crystal; symmetry; theory; remark; result
BeCdHgTe3; Cm, #8; DFT (PBEsol); -; "unit cell volume 355.4 Å³; number of atoms in the cell 12"
Ca3Al8MoO16; P1, #1; DFT (r2SCAN); -; "conventional cell volume 290.9 Å³; number of atoms in the cell 28"
HfPd2In; P4/mmm, #123; PET-MAD-S 1.6 (machine-learned potential); -; "unit cell volume 72.73 Å³; number of atoms in the cell 4"
La4Bi2MgO4; Cmce, #64; DFT (r2SCAN); -; unit-cell volume (Z = 4) 938.5 Å³
MgCd5Ir4Ag2; I4/mmm, #139; SevenNet-0 (machine-learned potential); doubtful: it relaxed to a cell whose proportions differ from the given one's by over 8%; "unit cell volume 424.2 Å³; number of formula units Z 2"
Pt2PdB; Cmcm, #63; MACE-MPA-0 (machine-learned potential); -; "unit cell volume 218.0 Å³; number of formula units Z 4"
RbK2OCl; P4/mbm; DFT (LDA); -; conventional cell volume (Z = 2) 251.0 Å³
YAsS4; P-1, #2; rev-vdW-DF2; -; conventional cell volume (12 atoms) 291.7 Å³
Zr2NiGeSi; C2/m; DFT (PBEsol); -; "unit-cell volume 321.2 Å³; number of atoms in the cell 20"
Ca4Sb2O9; P-3c1, #165; DFT (r2SCAN); -; conventional cell volume (Z = 2) 408.0 Å³
Ag4Au7Ge; P-1; DFT (r2SCAN); -; volume of the unit cell (12 atoms) 216.7 Å³
V6CuNi; Pm-3, #200; DFT (PBE); -; "unit cell volume 102.9 Å³; number of atoms in the cell 8"
Tl2InBiF6; Fm-3m, #225; PET-OMat-S (machine-learned potential); -; "cell volume V (Z = 4) 907.1 Å³; volume per atom 22.68 Å³"
TaNiAs; P-62m, #189; MACE-MPA-0 (machine-learned potential); -; "cell volume (Z = 3) 129.2 Å³; volume per atom 14.35 Å³"
Cu2ZnGeTe4; I-42m; r²SCAN+rVV10; -; volume of the unit cell (16 atoms) 428.2 Å³
Nb2Fe; Imma, #74; DFT (r2SCAN); -; "unit cell volume 380.2 Å³; number of formula units Z 8; volume per atom 15.84 Å³"